Simulation summary

* Sc$_{3}$InN(100)/copper(100), fit 4: r2SCAN+rVV10 separation work 2.73 J/m2, closest atomic contact across the interface 2.16 Å, contact potential across the interface -1.17 eV
* EuBN$_{2}$ (R$\bar{3}$c, rhombohedral): r²SCAN lightness (L*) 44, CIELAB a* -9, CIELAB b* (+ yellow, − blue) 8, C* (CIELAB color) 12